Simulation summary

r2SCAN meta-GGA run on Al4 O9 Sr3 in P-1, no. 2, neutral vacancy on the O sublattice, 2i site at (0.03, 0.81, 0.37), O-rich conditions finished: unrelaxed E_form = 6.56 eV, ΔM_net = 0.0 μ_B
r2SCAN meta-GGA run on Cu2BeSiS4 in I-42m, neutral Be vacancy, Be-rich finished: unrelaxed E_form = 2.60 eV
r²SCAN+rVV10 run on As2 Ba2 Zn1 in Ibam, no. 72, neutral vacancy on the As sublattice, As-rich regime finished: unrelaxed E_form = 3.56 eV
r²SCAN+rVV10 run on Cs2AuBr in P4/mmm, neutral Cs vacancy, Cs-rich finished: unrelaxed E_form = 4.01 eV